DFT results

crystal & symmetry & system & theory & remark & result \\
\hline
CoNiCu2 & R3m & - & r2SCAN & - & log moment slope with log volume 0.64; hydrostatic bulk modulus 184 GPa \\
HgGaIO6 & P-31c & (0001) surface & r2SCAN+rVV10 & - & surface semilocal ionisation energy 7.23 eV; surface semilocal electron affinity 6.15 eV \\
LaAlO$_{3}$ (01$\bar{1}$2) [R$\bar{3}$c] covered by Rh$_{2}$O$_{3}$ (100) [Pbcn] & - & - & r2SCAN+rVV10 & - & shortest distance across 1.99 Å \\
CuHg2AlS4 & I-42m & - & LDA & doubtful: it includes the strain energy of another functional's geometry & formation energy -0.59 eV/atom \\
C$_{14}$H$_{15}$N$_{5}$S$_{2}$ & P$\bar{1}$ & - & r2SCAN+rVV10 & - & energy above hull 237 meV/atom; cohesive energy 4.79 eV/atom; density 1.46 g/cm³ \\
calcium hexafluoroplatinate & R$\bar{3}$ & - & r2SCAN & - & mean Bader basin volume (Ca) 12.1 Å³; mean Bader basin volume (Pt) 12.2 Å³; mean Bader basin volume (F) 15.5 Å³ \\
GaF$_{3}$ (10$\bar{1}$4) [R$\bar{3}$c] covered by Cu$_{15}$Si$_{4}$ (110) [I$\bar{4}$3d] & - & - & r2SCAN+rVV10 & this method failed a lab check: work of separation & work of separation 1.07 J/m² \\
RbCrSnSe$_{4}$ & Pm & - & r2SCAN+rVV10 & - & bulk modulus 33 GPa \\